Q: What does rev-vdW-DF2 give for Ca2La2GaBr5 in C2/m?
A: The density is 4.18 g/cm³, the energy above competing phases is 85 meV/atom and the states at Fermi level is 0.07 per eV per atom.

Q: What does rev-vdW-DF2 give for ScSeCl in Pmmn?
A: The formation energy is -2.00 eV per atom.

Task: estimate the optB86b-vdW result for trigonal PtTe2 (platinum ditelluride) in P-3m1, no. 164.
Answer: barrier to sliding 11.25 meV/Å² and barrier to sliding, at the harder gap if there are two 11.25 meV/Å²

Task: estimate the r2SCAN result for monoclinic CuMnTeO6 in C2, no. 5.
Answer: formation energy -1.27 eV per atom

Q: What does PBEsol give for PtCuAl in P3m1?
A: The lowest optical phonon at the zone centre (negative if imaginary) is 87.47 cm⁻¹, the resistivity from phonons at 300 K (in the basal plane) is 9.486 μΩ cm, the resistivity from phonons at 300 K (along c) is 7.522 μΩ cm, the electron-phonon coupling constant λ is 0.373 and the electrons' mean free path at 300 K is 9.912 nm.

Task: estimate the PBE result for rhombohedral Bi5Sb3 in R3m, no. 160 (at 4.5 GPa).
Answer: theoretical band gap 0.00 eV

Q: What does r2SCAN+rVV10 give for hexagonal KBaBi in P63/mmc, no. 194?
A: The shear modulus is 13.8 GPa and the Young's modulus is 34.5 GPa.

Task: estimate the a learned potential, Reuss's bound at 300 K, on a structure that the potential relaxed and DFT didn't result for Y4Sn3 in I-43d.
Answer: Reuss bulk modulus at 300 K by a learned potential 66.3 GPa

Task: estimate the DD-r2SCANH with spin-orbit coupling result for cubic Cs2KSbBr6 in Fm-3m, no. 225.
Answer: excess of the least direct gap over the band gap by DD-r2SCANH 0.00 eV

Q: What does PET-OMAD-S (machine-learned potential) give for half-Heusler LiInGe in F-43m?
A: The shear modulus (Hill average) is 31.01 GPa, the Young's modulus (Hill average) is 75.87 GPa, the elastic constant C11 is 80.12 GPa, the elastic constant C12 is 28.50 GPa, the elastic constant C44 is 35.06 GPa and the Poisson's ratio (Hill average) is 0.223.

Task: estimate the r2SCAN+rVV10 result for orthorhombic K2SeS2 in Cmc21, no. 36.
Answer: density 2.72 g/cm³, energy above competing phases -7 meV/atom and cohesive energy 3.11 eV/atom

When ZrO2 (tetragonal, P42/nmc) is measured, the smallest direct gap is 5.87 eV (film, nanostructure, 5 nm layers in Al2O3 nanolaminate, Al2O3 absorption subtracted, optical transmission and reflection).
Q: What does HSE06@PBE give for the (100) surface of ZrO2 in P42/nmc (9.0 Å film)?
A: The theoretical smallest direct gap is 4.920 eV.

Q: What does r2SCAN+U give for Li2NiMn3O8 in R-3m?
A: The density is 4.43 g/cm³.

Task: estimate the r2SCAN+rVV10 result for trigonal KSn3P3 in P3m1, no. 156.
Answer: formation energy -0.19 eV per atom

Q: What does r2SCAN give for LiAg2VO4 in Pmn21 (remark: no self-trapped carrier was found)?
A: The electron self-trapping energy is 0.00 eV.

Q: What does PBEsol give for cubic TaV3 in Fm-3m, no. 225?
A: The density is 9.758 g/cm³, the mean distance to the nearest neighbour is 2.642 Å, the lattice constant a is 6.102 Å, the mean distance from V to its 8 nearest neighbours is 2.642 Å and the mean distance from Ta to its 8 nearest neighbours is 2.642 Å.